Computed values

crystal & symmetry & theory & electron DOS effective mass [m0] & electron effective density of states (Nc) at 300 K [per cm³] & energy separation between the two lowest conduction bands [eV] & hole effective mass mp* [m0] & density-of-states mass md* for holes [m0] & Nv at 300 K [per cm³] \\
\hline
KBrF2 & #166 & r2SCAN meta-GGA & 1.2 & 3.4e+19 & 3.10 & 4.4 & 6.7 & 4.3e+20 \\
rock-salt CaO & Fm-3m & r2SCAN meta-GGA & 1.3 & 3.9e+19 & 4.41 & 1.4 & 3.4 & 1.6e+20 \\